Q: What does r2SCAN give for L21 AlFeCo2?
A: The Cp(300 K) is 89.6 J/(mol K), the specific heat (300 K) is 0.447 kJ/(kg K) and the electronic heat capacity is 0.8 J/(mol K).

Q: What does r2SCAN give for AuCo2Ti (P4/mmm)?
A: The E_hull is 114 meV/atom, the E_coh is 4.56 eV per atom, the density of states at the Fermi level is 0.36 per eV per atom, the γ_bare is 3.40 mJ/(mol K²), the density is 11.43 g/cm3 and the formation energy per atom including spin-orbit coupling is -0.201 eV per atom.

Q: What does r2SCAN give for GaZn3Sc2 (Pmm2)?
A: The E_hull is 19 meV/atom, the E_coh is 3.04 eV per atom, the density of states at the Fermi level is 0.51 per eV per atom, the γ_bare is 7.20 mJ/(mol K²) and the density is 5.73 g/cm3.

Task: estimate the r2SCAN result for Y2NiAg (P21/m).
Answer: E_hull 44 meV/atom, E_coh 4.24 eV per atom, density of states at the Fermi level 0.63 per eV per atom, γ_bare 5.92 mJ/(mol K²) and density 6.40 g/cm3

Q: What does r2SCAN give for NiTa4P (P4/mcc)?
A: The vib. entropy (50 K) is 16.2 J/(mol K), the vib. entropy (100 K) is 61.2 J/(mol K), the vib. entropy (200 K) is 137.4 J/(mol K), the vib. entropy (298 K) is 190.8 J/(mol K), the vib. entropy (600 K) is 291.0 J/(mol K) and the vib. entropy (1000 K) is 366.6 J/(mol K).

Task: estimate the PBEsol result for CuNiRuNb (Pmmm).
Answer: softest optical mode frequency at q = 0 (negative if unstable) 163.3 cm^-1, average linear thermal expansion coefficient at 300 K 8.500 ×10⁻⁶ K⁻¹, heat-capacity-weighted average of the mode Grüneisen parameters at 300 K 1.989, heat capacity at 300 K under constant pressure 95.48 J/(mol K) and entropy S at T = 298.15 K 119.16 J/(mol K)

Q: What does r2SCAN give for NbPd8 (I4/mmm)?
A: The E_hull is 0.0 meV/atom, the E_coh is 4.66 eV per atom, the density of states at the Fermi level is 0.64 per eV per atom, the γ_bare is 13.59 mJ/(mol K²) and the density is 11.57 g/cm3.

Q: What does r2SCAN give for InPt4La (Cmmm)?
A: The E_hull is 0.0 meV/atom, the E_coh is 5.74 eV per atom, the density of states at the Fermi level is 0.32 per eV per atom, the γ_bare is 4.50 mJ/(mol K²), the density is 14.63 g/cm3 and the formation energy per atom including spin-orbit coupling is -0.863 eV per atom.

Q: What does r2SCAN give for Al2Pd4YLa (P-6m2)?
A: The E_hull is 7 meV/atom, the E_coh is 4.88 eV per atom, the density of states at the Fermi level is 0.46 per eV per atom, the γ_bare is 8.72 mJ/(mol K²) and the density is 7.44 g/cm3.

Q: What does r2SCAN give for V4C3 (R-3m)?
A: The E_hull is 95 meV/atom, the E_coh is 6.48 eV per atom, the density of states at the Fermi level is 0.58 per eV per atom, the γ_bare is 9.59 mJ/(mol K²) and the density is 5.81 g/cm3.

Q: What does r2SCAN give for SnLa3C (P-1)?
A: The E_hull is 64 meV/atom, the E_coh is 5.09 eV per atom, the density of states at the Fermi level is 0.66 per eV per atom, the γ_bare is 7.70 mJ/(mol K²), the density is 6.29 g/cm3 and the formation energy per atom including spin-orbit coupling is -0.553 eV per atom.

Q: What does r2SCAN give for Mg2YCa (P4/mmm)?
A: The E_hull is 12 meV/atom, the E_coh is 2.50 eV per atom, the density of states at the Fermi level is 0.61 per eV per atom, the γ_bare is 5.76 mJ/(mol K²) and the density is 2.52 g/cm3.

Task: estimate the PBEsol+DMFT result for PdTiSi (Pnma).
Answer: electronic specific heat coefficient 1.005 mJ/(mol K²)

Task: estimate the PBEsol+DMFT result for CrZrSi4C6 (Pmm2).
Answer: electronic specific heat coefficient 13.09 mJ/(mol K²)

Q: What does r2SCAN give for GaLi3Cs2O4 (Ibam)?
A: The CV at 50 K is 48 J/(mol K), the CV at 100 K is 93 J/(mol K), the CV at 200 K is 163 J/(mol K), the CV at 298 K is 200 J/(mol K), the CV at 600 K is 235 J/(mol K) and the CV at 1000 K is 244 J/(mol K).

Q: What does r2SCAN give for IrSc3Ge3 (Pnma)?
A: The E_hull is 20 meV/atom, the E_coh is 5.34 eV per atom, the density of states at the Fermi level is 0.45 per eV per atom, the γ_bare is 7.42 mJ/(mol K²), the density is 7.18 g/cm3 and the formation energy per atom including spin-orbit coupling is -0.931 eV per atom.